Computed values

* V2Ni5Ru intermetallic [Pbam, orthorhombic], 99Ru Mössbauer spectroscopy: r2SCAN meta-GGA isomeric shift of ruthenium referred to Ru metal 0.09 mm/s, signed quadrupole coupling constant (QCC) of Ru -0.52 mm/s, EFG tensor eigenvalue Vzz for Ru -6.73 ×10²¹ V/m², Ru quadrupolar asymmetry parameter ηQ 0.15